Na2Sb4O7 (C2/c), V on Sb's site, site 8f at 0.21 0.43 0.28 / DD-RSH-CAM / E_c − ε(+2/+1) 3.88 eV / ε(+1/0) − E_v 2.07 eV / E_c − ε(+1/0) 3.13 eV / ε(0/−1) − E_v 3.77 eV / E_c − ε(0/−1) 1.43 eV
As3 Ca4 (Pbam, orthorhombic), Se-on-As substitution, 8i site at (0.16, 0.18, 0.23), under the growth conditions most favorable for the defect / r2SCAN+rVV10 with HSE06 band edges (remark: further charges may be stable) / defect formation energy E^f for a mid-gap Fermi level 0.39 eV
Co2 Sb2 Sr1 (I4/mmm, tetragonal) / r2SCAN / reflectivity for light of wavelength 450 nm 34 % / reflectivity for light of wavelength 550 nm 43 % / reflectivity for light of wavelength 633 nm 46 % / reflectivity for light of wavelength 650 nm 48 %
H5 Mg2 Ni2 (P4/mmm, tetragonal) / r2SCAN / Ni 3d projected DOS at the Fermi level (states/eV per Ni atom) 0.27 / H 1s projected DOS at the Fermi level (states/eV per H atom) 0.049
Cu1 Mn1 Se2 Tl1 (I4̄m2, tetragonal) / r2SCAN / average manganese spin moment with its induced spin polarisation included 4.79 μB
Co1 Cu1 Zr1 (Cmcm, orthorhombic) / r2SCAN / Co quadrupolar coupling constant C_Q (absolute value) 16.5 MHz / highest-frequency Co NQR line 3.44 MHz / main component V_zz of the EFG tensor at Cu 4.46 ×10²¹ V/m² / quadrupole asymmetry parameter for copper 0.10 / Cu quadrupolar coupling constant C_Q (absolute value) 23.7 MHz / highest-frequency Cu NQR line 11.9 MHz
Al1 P1 Si1 (R3m, rhombohedral) / diffusion Monte Carlo on cohesion (with LDA's fixed nodes) / DMC cohesive energy 4.31 eV atom⁻¹
Al1 Ga1 Na2 Se4 (I4̄, tetragonal) / HSE06 (remark: doubtful: it includes the strain energy of another functional's geometry) / energy relative to the composition-weighted average of NaAlSe₂ and NaGaSe₂ in their I4̄2d forms 0.461 meV/atom
Ge1 O14 Ti3 Y4 (R3̄m, rhombohedral) / r2SCAN / root-mean-square displacement of Y along one axis at 0 K 0.042 Å / root-mean-square displacement of Ti along one axis at 0 K 0.042 Å / root-mean-square displacement of Ge along one axis at 0 K 0.033 Å / root-mean-square displacement of O along one axis at 0 K 0.054 Å
Co1 H6 Lu1 (R3̄m, rhombohedral), under biaxial strain of +0.75% in the (0001) plane / PBEsol+DMFT / largest long-lived d-shell local moment in the paramagnetic state 0.000 μB / largest instantaneous d-electron local moment 1.234 μB
Co1 Ti2 W1 (P4/mmm, tetragonal) / r2SCAN / ε_2^inter(0.5 eV) 66 / ε_2^inter(0.75 eV) 63 / ε_2^inter(1 eV) 39 / ε_2^inter(1.25 eV) 32 / ε_2^inter(1.5 eV) 26 / ε_2^inter(2 eV) 23
Tl2AgSb (Amm2) / PET-MAD-S 1.6 (machine-learned potential) / minimum optical phonon frequency ω_min at the Γ point (imaginary modes negative) 31.49 cm^-1
Cu1 Fe1 Li1 O4 (Imma, orthorhombic) / r2SCAN+U / average Bader charge of Li 0.91 e / average Bader charge of Cu 1.29 e / average Bader charge of Fe 1.95 e / average Bader charge of O -1.04 e
Mg3 N6 Sc2 U1 (C2/m, monoclinic) / r2SCAN / electron occupation of the 3d subshell per scandium atom 1.4 / barycentre of the filled part of the Sc 3d band referenced to the valence band edge E_v -2.34 eV / electron occupation of the 6d subshell per uranium atom 2.1 / barycentre of the filled part of the U 6d band referenced to the valence band edge E_v -3.33 eV / electron occupation of the 5f subshell per uranium atom 2.7 / barycentre of the filled part of the U 5f band referenced to the valence band edge E_v -1.49 eV
gadolinium titanium oxysulfide (I4/mmm, tetragonal) / r2SCAN / electron occupation of the 2p subshell per oxygen atom 4.9 / barycentre of the filled part of the O 2p band referenced to the valence band edge E_v -3.97 eV / electron occupation of the 3p subshell per sulfur atom 4.7 / barycentre of the filled part of the S 3p band referenced to the valence band edge E_v -1.71 eV
Ag3 As3 In2 O12 (C2/c, monoclinic) / HSE06 / calculated band gap 1.89 eV